Simulation summary

Crystal & Theory & Remark & E$_v$(film) - E$_v$(substrate) [eV] & E$_c$(film) - E$_c$(substrate) [eV] \\
\hline
rhombohedral YOF(0001)/hexagonal BaAgSb(0001) stack & r2SCAN+rVV10 with HSE06 band edges & - & -6.43 & -0.126 \\
Pnma BaBr2(001) on P63/mmc WS2(0001), fit 2 & r2SCAN+rVV10 with HSE06 band edges & - & -0.906 & 2.78 \\
tetragonal ZnGeAs$_2$(110)/cubic AlAs(110) stack & HSE06 hybrid DFT & not checked against measurements & 0.61 & -0.32 \\
hexagonal Sc$_2$O$_2$S(0001)/monoclinic Li$_3$TaO$_4$(001) stack & r2SCAN+rVV10 with HSE06 band edges & - & 1.83 & -1.09 \\